Computed values

Within MACE-MPA-0 (machine-learned potential), Cd2Zn2SeTe3 in P-4m2 is found to have an enthalpy of formation of -0.5 eV per atom.
Within PET-OMat-S (machine-learned potential), HgSe4Zn3 in R3m, rhombohedral is found to have an enthalpy of formation of -0.6 eV per atom.
Li2Sn3(P2O7)2 in P-1 was studied in r²SCAN, where its enthalpy of formation equals -2.1 eV per atom.
C14H14N2O in P-1, triclinic was studied in r2SCAN+rVV10, where its enthalpy of formation equals -0.1 eV per atom.
La2Pt3AuSn4 in P-4m2 was studied in r²SCAN, where its enthalpy of formation equals -0.9 eV per atom.
Within r2SCAN+rVV10, Mg2HfSe4 in Cmmm is found to have an enthalpy of formation of -1.5 eV per atom.
Within revPBE, CeRu2Si2 in I4/mmm, tetragonal is found to have an enthalpy of formation of -0.9 eV per atom.
Within r2SCAN+rVV10, Cs3DyS6Y2 in C2/m, monoclinic is found to have an enthalpy of formation of -2.2 eV per atom.
Within r²SCAN, Bi5O12Ru2 in C2/m, monoclinic is found to have an enthalpy of formation of -1.2 eV per atom.
Within r²SCAN, Ni8RhSe8 in Fm-3m is found to have an enthalpy of formation of -0.3 eV per atom.
Within HSE06, NaBi4Mg2O4F9 in I4/mmm is found to have an enthalpy of formation of -2.4 eV per atom.
Au2Ge2La in I4/mmm, tetragonal was studied in SCAN, where its enthalpy of formation equals -0.8 eV per atom.
Within TM, Ga6S2Se2Te5 in C2/m, monoclinic (remark: doubtful: it includes the strain energy of another functional's geometry) is found to have an enthalpy of formation of -0.4 eV per atom.
Ba3SnTe in Pnma, orthorhombic was studied in r²SCAN, where its enthalpy of formation equals -1.1 eV per atom.
CaLa2MnO6 in R-3, rhombohedral was studied in optPBE-vdW, where its enthalpy of formation equals -3.1 eV per atom.
CoCu5Ru2 in P3m1, trigonal was studied in PET-OMat-S (machine-learned potential), where its enthalpy of formation equals 0.2 eV per atom.